Calculations on a (10-14)-oriented surface of Sc$_3$ON (space group R-3) with DFT (r2SCAN) yield a γ$_{surf}$ of 1.44 J m-2.
With HISS, we obtain for CsLaIn2Br6 (space group R3) a computed smallest direct gap of 4.213 eV.
With DFT (r2SCAN), we obtain for GaRuNbO$_6$ (space group P2$_1$) a crystallographic density D$_x$ of 6.17 g/cm3, a decomposition energy ΔE$_d$ (compound minus competing phases) of 47 meV per atom, a cohesive energy per atom of 5.68 eV/atom and a DOS at E$_F$ of 0.18 per eV per atom.
Calculations on ye'elimite (Ca4Al6O12(SO4)) (space group I-43m) with DFT (r2SCAN) yield an electron density-of-states effective mass of 0.48 m_0, a conduction band effective density of states N$_c$ at 300 K of 8.4e+18 cm^-3, an energy separation to the next conduction band of 2.03 eV, an effective mass of holes of 12 m_0, a density of states effective mass of holes of 19 m_0 and a 300 K effective density of valence-band states N$_V$ of 2.1e+21 cm^-3.
With r2SCAN+U, we obtain for BaCaCrF$_7$ (space group P2/c) a 300 K effective density of valence-band states N$_V$ of 1.4e+21 cm^-3, an energy separation to the next valence band of the same spin of 0.00 eV and an absolute energy difference between the majority- and minority-spin VBMs of 1.70 eV.
With DFT (LDA), we obtain for AgAlS2 (space group P3m1) (+1% biaxial strain in the (10-10) plane) a strain energy per atom of 2.073 meV per atom and a mean biaxial stress (tension positive) of 1.886 GPa.
With DFT (r2SCAN), we obtain for Pd$_3$Sn$_2$ (space group Ibam) a Pd-4d N(E$_F$) per eV per Pd atom of 0.25, a Sn-5s N(E$_F$) per eV per Sn atom of 0.11 and a Sn-5p N(E$_F$) per eV per Sn atom of 0.43.
With r2SCAN+rVV10, we obtain for Bi$_3$SbAs$_4$ (space group Pm-3m) a reflectivity at 450 nm of 94 %, a reflectivity at 550 nm of 94 %, a reflectivity at 633 nm of 93 % and a reflectivity at 650 nm of 93 %.
Calculations on Cr$_2$S$_3$ (space group P-31c) (absolute temperature 600 K) with DFT (r2SCAN) yield a size of cubic forces relative to harmonic forces in per cent for classical thermal motion of 23 and a 4ph percentage of the scattering rate of heat-carrying modes of 7.
Calculations on electrons in CuAlS2 (space group P-4m2) with r2SCAN + spin-orbit coupling yield a largest ratio of power factor to scattering time at 300 K with a thermopower of at least 100 μV/K in magnitude of 2.9 ×10¹⁰ W/(m K² s) and a largest ratio of power factor to scattering time at 600 K with a thermopower of at least 100 μV/K in magnitude of 21 ×10¹⁰ W/(m K² s).
Calculations on amorphous Si72B12Al9Y7 oxide with r2SCAN+rVV10 (remark: a learned potential made the glass) yield a dens. of 2.443 g/cm3, a Young's modulus of 62.276 GPa, an average coordination number of the cations of 4.014, a bond length (mean) of 1.682 Å and a formation energy E$_f$ of -2.988 eV/atom.
With hybrid DFT (HSE06), we obtain for BaMg$_2$ZnSe$_4$ (space group Cmcm) a computed VBM–CBM gap of 2.68 eV.
With DFT (r2SCAN), we obtain for Y$_3$AuIn$_2$ (space group P4/mmm) an interband imaginary permittivity ε″ at 0.5 eV of 33, an interband imaginary permittivity ε″ at 0.75 eV of 28, an interband imaginary permittivity ε″ at 1 eV of 27, an interband imaginary permittivity ε″ at 1.25 eV of 23, an interband imaginary permittivity ε″ at 1.5 eV of 27 and an interband imaginary permittivity ε″ at 2 eV of 19.
Calculations on Pd$_2$InO$_4$ (space group I4$_1$/a) with hybrid DFT (HSE06) yield a computed VBM–CBM gap of 0.00 eV.
With DFT (r2SCAN), we obtain for the 119Sn Mössbauer spectrum of Ca2SnS3 (space group Immm) a tin isomer shift referenced to SnO$_2$ or CaSnO$_3$ of 4.04 mm/s, a nuclear quadrupole splitting of Sn of 0.47 mm/s, a V$_{zz}$ at the Sn nucleus of -5.72 ×10²¹ V/m² and an asymmetry parameter η of the Sn EFG tensor of 0.03.
Calculations on Li$_6$ZnBr$_8$ (space group Fm-3m) with DFT (r2SCAN) yield a formation enthalpy of -1.58 eV/atom.